Compound & Method & Remark & Result & experiment \\
\hline
V$_3$Ir on top of Si(111) & r2SCAN with HSE06 band edges & this method failed its lab check & Schottky barrier height for electrons 0.53 eV; Schottky barrier height for holes 0.58 eV & - \\
PtGe$_2$ on top of CdZnTe$_2$(110) & r2SCAN with HSE06 band edges & this method failed a lab check: a barrier's change between two contacts on one III–V crystal; this method failed a lab check: a barrier's change between two nitrides or other such compounds on Si or Ge & Schottky barrier height for electrons 0.727 eV; Schottky barrier height for holes 0.750 eV & - \\
Mo(110)–LiTaO$_3$(10$\bar{1}$0) interface & r2SCAN+rVV10 with HSE06 band edges & - & Schottky barrier height for electrons 0.93 eV & - \\
Pd$_3$B on top of 3C-SiC(110) & r2SCAN with HSE06 band edges & this method failed its lab check & Schottky barrier height for electrons 0.45 eV; Schottky barrier height for holes 1.77 eV & - \\
PdTe$_2$(0001) [P$\bar{3}$m1] on top of CaAgP(10$\bar{1}$0) [P$\bar{6}$2m] & r2SCAN+rVV10 with HSE06 band edges & this method failed a lab check: a barrier's change between two metals on one substrate & Schottky barrier height for electrons 0.17 eV; Schottky barrier height for holes -0.03 eV & - \\
CuGa2 on 6H-SiC(0001) & r2SCAN with HSE06 band edges & this method failed its lab check & Schottky barrier height for electrons 1.20 eV; Schottky barrier height for holes 1.71 eV & - \\
TaPd$_2$ on top of ZnO(0001) & r2SCAN with HSE06 band edges & this method failed its lab check & Schottky barrier height for electrons -0.83 eV; Schottky barrier height for holes 3.33 eV & - \\
Pb(111) contact to monolayer MoSi$_2$N$_4$ & r2SCAN+rVV10 with HSE06 band edges & this method failed a lab check: a barrier's change between two contacts, against spectra & Schottky barrier height for electrons 0.131 eV; Schottky barrier height for holes 2.246 eV & - \\
CuPd(110) on LaOBr(001) (matlockite structure) & r2SCAN+rVV10 with HSE06 band edges & - & Schottky barrier height for electrons 1.64 eV & - \\
CuS2 on GaN(000-1) & r2SCAN with HSE06 band edges & this method failed its lab check & Schottky barrier height for electrons 1.04 eV; Schottky barrier height for holes 2.11 eV & - \\
IrO$_2$(110) [P4$_2$/mnm] on top of NaI(100) [Fm$\bar{3}$m] & r2SCAN+rVV10 with HSE06 band edges & this method failed a lab check: a barrier's change between two metals on one substrate & Schottky barrier height for electrons 2.58 eV; Schottky barrier height for holes 1.89 eV & - \\
Ta$_2$C on top of c-BN(110) & r2SCAN with HSE06 band edges & this method failed its lab check & Schottky barrier height for electrons 3.15 eV; Schottky barrier height for holes 2.63 eV & - \\
RhTe$_2$ on top of AlGaN$_2$(0001) & r2SCAN with HSE06 band edges & this method failed its lab check & Schottky barrier height for electrons 1.38 eV; Schottky barrier height for holes 2.80 eV & - \\
Mg$_2$Y on top of AlGaN$_2$(0001) & r2SCAN with HSE06 band edges & this method failed its lab check & Schottky barrier height for electrons 1.36 eV; Schottky barrier height for holes 2.82 eV & - \\
YS on top of BeTe(110) & r2SCAN with HSE06 band edges & this method failed its lab check & Schottky barrier height for electrons 1.75 eV; Schottky barrier height for holes 0.66 eV & - \\
Ni(111)–ZnGa$_2$O$_4$(001) interface & r2SCAN+rVV10 with HSE06 band edges & - & Schottky barrier height for electrons 1.17 eV & - \\
Ga$_2$AsP channel with an a-Ta$_{0.9}$Sc$_{0.1}$O$_{2.4}$ dielectric & r2SCAN with hybrid band edges & a learned potential made the glass; this method failed its lab check & conduction band offset (CBO, the insulator relative to the semiconductor) 0.816 eV; valence band offset (VBO, hole barrier) 2.943 eV & - \\
VNi$_3$(001) [I4/mmm] on top of Cs$_2$O(0001) [R$\bar{3}$m] & r2SCAN+rVV10 with HSE06 band edges & this method failed a lab check: a barrier's change between two metals on one substrate & Schottky barrier height for electrons 1.66 eV; Schottky barrier height for holes 0.60 eV & - \\
I4/mcm CuAl2(110) on F-43m SiC(110) & r2SCAN+rVV10 with HSE06 band edges & this method failed a lab check: a barrier's change between two metals on one substrate & Schottky barrier height for electrons 0.52 eV; Schottky barrier height for holes 1.71 eV & - \\
monolayer HfS2 on MoSi2(110) & r2SCAN+rVV10 with HSE06 band edges & this method failed a lab check: a barrier's change between two contacts, against spectra & Schottky barrier height for electrons 0.282 eV; Schottky barrier height for holes 1.771 eV & - \\
Cmcm CaAg(111) on R-3m Al4C3(0001) & r2SCAN+rVV10 with HSE06 band edges & this method failed a lab check: a barrier's change between two metals on one substrate & Schottky barrier height for electrons 0.546 eV; Schottky barrier height for holes 1.60 eV & - \\
In(101) on MgTiO3(0001) (ilmenite structure) & r2SCAN+rVV10 with HSE06 band edges & - & Schottky barrier height for electrons 1.78 eV & - \\
In(110) [I4/mmm] on top of SiC(110) [F$\bar{4}$3m] & r2SCAN+rVV10 with HSE06 band edges & this method failed a lab check: a barrier's change between two metals on one substrate & Schottky barrier height for electrons 0.611 eV; Schottky barrier height for holes 1.61 eV & In on SiC (6H): Schottky barrier for electrons = 0.84 eV (300 K, n-type, I-V) \\
C2/m TaAs2(10-1) on I41/a BaAu2O4(112) & r2SCAN+rVV10 with HSE06 band edges & this method failed a lab check: a barrier's change between two metals on one substrate & Schottky barrier height for electrons 1.57 eV; Schottky barrier height for holes 1.43 eV & - \\
TiN(001) on KBr(001) (rock salt structure) & r2SCAN+rVV10 with HSE06 band edges & - & Schottky barrier height for electrons 1.38 eV & - \\
La2Ni3 on AlN(0001) & r2SCAN with HSE06 band edges & this method failed its lab check & Schottky barrier height for electrons 2.60 eV; Schottky barrier height for holes 3.01 eV & - \\
WN(10$\bar{1}$0) [P$\bar{6}$m2] on top of BaS(100) [Fm$\bar{3}$m] & r2SCAN+rVV10 with HSE06 band edges & this method failed a lab check: a barrier's change between two metals on one substrate & Schottky barrier height for electrons 1.30 eV; Schottky barrier height for holes 1.76 eV & - \\
RhSi on top of Si(001) & r2SCAN with HSE06 band edges & this method failed a lab check: a barrier's change between two contacts on one III–V crystal; this method failed a lab check: a barrier's change between two nitrides or other such compounds on Si or Ge & Schottky barrier height for electrons 0.662 eV; Schottky barrier height for holes 0.457 eV & RhSi on Si: Schottky barrier for electrons = 0.69 eV ((100) face, n-type), Schottky barrier for holes = 0.34 eV (p-type) \\
I4/mmm TiH2(112) on R-3m Ba2PCl(10-14), fit 2 & r2SCAN+rVV10 with HSE06 band edges & this method failed a lab check: a barrier's change between two metals on one substrate & Schottky barrier height for electrons 0.164 eV; Schottky barrier height for holes 1.65 eV & - \\
Sc$_5$Sn$_3$ on top of Ge(110) & r2SCAN with HSE06 band edges & this method failed its lab check & Schottky barrier height for electrons 0.53 eV; Schottky barrier height for holes 0.12 eV & - \\
HfOs on Cd2SeTe(110) & r2SCAN with HSE06 band edges & this method failed its lab check & Schottky barrier height for electrons -0.28 eV; Schottky barrier height for holes 1.38 eV & - \\
Pb on InGaAs2(110) & r2SCAN with HSE06 band edges & this method failed a lab check: a barrier's change between two contacts on one III–V crystal; this method failed a lab check: a barrier's change between two nitrides or other such compounds on Si or Ge & Schottky barrier height for electrons 0.184 eV; Schottky barrier height for holes 0.335 eV & - \\